Computed values

[r2SCAN with the coupling to phonons] EuGe2-type BaSi₂, spin-orbit: if heavy: Sommerfeld coefficient γ in r2SCAN, with any correction for spin-orbit coupling = 2.67 mJ/(mol K²)
[r2SCAN+U] magnesium vanadium oxide (Mg₂V₃O₈) (P6₃mc) (remark: has imaginary modes): most imaginary phonon frequency = -536 cm-1, highest phonon frequency = 752 cm-1
[DFT-r2SCAN] yttrium iridium germanide (YIrGe₂) (Immm): resistivity times mean free path along worst axis = 53.0 ×10⁻¹⁶ Ω m²
[DFT-r2SCAN] Ca₃Ni₂Ga₄ intermetallic (C2/m): volume = 20.3 Å³/atom
[r2SCAN+U shifted to the HSE06 gap] Ba3Mn2TaO9 (C2/m): refractive index at 589 nm (at 43° from c) = 3.12, refractive index at 589 nm (along b) = 2.61, refractive index at 589 nm (at 45° from a) = 2.72
[HSE06 + SOC] thallium tin oxide (Tl₂SnO₃) (Pnma): undoped Seebeck coefficient (900 K) = -290 μV/K
[DFT-HSE06] YZn₆Ga₂ intermetallic (P4/mmm), neutral antisite Ga on the Y sublattice (Ga_{Y}), 36-atom host supercell, chemical potentials taken from the elemental phases (remark: doubtful: it includes the strain energy of another functional's geometry): defect formation energy = 3.42 eV
[HSE06@PBE] silver aluminum gallium sulfide (Ag₂AlGaS₄) (I-4): calculated band gap = 2.69 eV
[DFT-r2SCAN] HfPd9Cu2 (P4/mmm) (remark: metallic, and in good metals electrons carry most of the heat): bulk over shear modulus = 3.17, longitudinal sound speed = 4.63 km/s, transverse sound speed = 2.18 km/s, mean sound speed = 2.46 km/s, Debye temperature = 298 K, minimum lattice thermal conductivity = 0.83 W/(m K)
[r2SCAN with HSE06 band edges] PbUO4 (Pbcm), U on Pb's site (remark: further charges may be stable): zero phonon line (electron capture at charge +3) = 1.59 eV, relaxation energy (electron capture at charge +3) = 0.59 eV, mean phonon energy (electron capture at charge +3) = 45 meV, lower bound on the Huang Rhys factor (electron capture at charge +3) = 13.2, classical barrier to nonradiative capture (electron capture at charge +3) = 0.42 eV, emission peak if radiative (electron capture at charge +3) = 1.00 eV
[DFT-r2SCAN] rubidium fluoride (RbF₂) (I4/mmm): mean Bader charge (Rb) = 0.92 e, mean Bader charge (F) = -0.46 e
[DFT-r2SCAN] Sr2Rh3PtGa4 (P-4m2): reflectance (450 nm) = 54 %, reflectance (550 nm) = 59 %, reflectance (633 nm) = 63 %, reflectance (650 nm) = 63 %
[r2SCAN + SOC] InBi intermetallic (P4/nmm), electrons as charge carriers (remark: The undoped crystal's own electrons and holes change the coefficient by 10 μV/K or more up to 10²⁰ per cm³ at 300 K, up to 10²¹ at 600 K and up to 10²¹ at 900 K, and the second set's often at heavier doping and lower temperature too. Those values, of which some even have their sign reversed, hang on the overlap, and on giving electrons and holes the same relaxation time. r2SCAN can close a real gap. HSE06 gives these bands no gap): Seebeck coefficient at 300 K (doping 1e+18 per cm³) = 34 μV/K, Seebeck coefficient at 300 K (doping 1e+19 per cm³) = 34 μV/K, Seebeck coefficient at 300 K (doping 1e+20 per cm³) = 25 μV/K, Seebeck coefficient at 300 K (doping 1e+21 per cm³) = -34 μV/K
[DFT-r2SCAN] lithium gallium tungsten oxide (LiGaW₂O₈) (P2/c): highest phonon frequency = 998 cm-1, mean phonon frequency = 399 cm-1, Debye temperature of the mean phonon frequency = 766 K, widest phonon gap = 91 cm-1, zero point energy = 74.3 meV/atom, isochoric specific heat at 298 K = 0.381 J/(g K)
[r2SCAN+rVV10 shifted to the HSE06 gap] Si₂Te₂I (P-1): calculated onset above band gap = 0.46 eV, onset of direct absorption at 10 per μm = 2.73 eV, direct absorption at 589 nm = 0.00 per μm, efficiency of an ideal solar cell 0.5 μm thick by direct absorption = 11.1 %
[DFT-r2SCAN] Hf2TiCoV4Ge4 (Amm2): lowest optical phonon at the zone centre (negative if imaginary) = -35.33 cm⁻¹
[DFT-HSE06] FeV3O8 (C2): calculated band gap = 0.99 eV
[TASK] ordered W₀.₅Mo₀.₅O₃, isolated sheet, strained -0.8% along both in-plane axes: mean electron mass = 0.52 m_e
[DFT-r2SCAN] PdZn4 (Cmmm): nearest neighbours (Zn–Zn) = 2.46 Å, nearest neighbours (Pd–Zn) = 2.55 Å
[r2SCAN+U] PbCo₂(HPO₃)₃ (Cm): mean on site force constant (Pb) = 78 N/m, mean on site force constant (Co) = 168 N/m, mean on site force constant (H) = 162 N/m, mean on site force constant (P) = 956 N/m, mean on site force constant (O) = 322 N/m
[r2SCAN+rVV10] CrSbS₃ (Pnma): free path beyond which half of the heat is carried at 300 K by the Boltzmann equation in r2SCAN = 15.3 nm, share of the heat-carrying phonons' scattering that is by four-phonon collisions at 300 K by the Boltzmann equation in r2SCAN = 12.6 %
[DFT-r2SCAN] yttrium palladium silicide (Y₃Pd₂Si₃) (Cmcm), Ga at infinite dilution (remark: it replaces Si): heat of solution at saturation = 0.11 eV, change of volume = 3.3 Å³ per solute atom
[r2SCAN+rVV10] C₄H₁₄GaN (Pnma): calculated band gap = 5.80 eV
[DFT-PBEsol] Hf₃ZnAl₂ intermetallic (P4/mmm): phonon-limited resistivity at 300 K = 29.1 μΩ cm